Computed values

Q: What does rigid-ion Morse (force field) give for trigonal GeSi3O8 (space group P321)?
A: The cell volume V is 422.9 Å³ and the number of formula units Z is 2.

Task: estimate the DFT-PBEsol result for CaZr2Co2 (space group I4/mmm).
Answer: cell volume V (Z = 2) 192.8 Å³ and volume per atom 19.28 Å³

Task: estimate the DFT (LDA) result for hcp sodium.
Answer: cell volume V (2 atoms) 66.82 Å³

Q: What does DFT-r2SCAN give for trigonal NaCaLaF6 (space group P3)?
A: The cell volume V (9 atoms) is 119.4 Å³ and the volume per atom is 13.26 Å³.

Task: estimate the r2SCAN+rVV10 result for AcTeF (space group P-6m2).
Answer: cell volume V (3 atoms) 78.99 Å³ and volume per atom 26.33 Å³

Task: estimate the DFT-PBEsol result for BaZn (space group Pm-3m).
Answer: cell volume V 63.54 Å³, number of atoms in the cell 2 and volume per atom 31.77 Å³

Q: What does r2SCANh give for rhombohedral Mg4TeSe3 (space group R-3m)?
A: The cell volume V (hexagonal axes, 24 atoms) is 523.2 Å³.

Q: What does DFT-PBEsol give for SnSi (space group I-4m2)?
A: The cell volume V is 84.14 Å³, the number of atoms in the cell is 4 and the volume per atom is 21.03 Å³.

Q: What does DFT-r2SCAN give for cubic Cs3TbF6 (space group Fm-3m)?
A: The cell volume V (Z = 4) is 992.0 Å³.

Q: What does DFT (LDA) give for rhombohedral PbSiCTe (space group R3m)?
A: The cell volume V (hexagonal axes, Z = 3) is 310.5 Å³ and the volume per atom is 25.88 Å³.

Task: estimate the DFT-HSE06 result for Zr6Cr3Ir2Au (space group Cmmm) (remark: doubtful).
Answer: cell volume V 438.2 Å³ and number of atoms in the cell 24

Q: What does DFT-PBEsol give for orthorhombic Sr2ZrTiO6 (space group Pmm2)?
A: The cell volume V (10 atoms) is 131.2 Å³.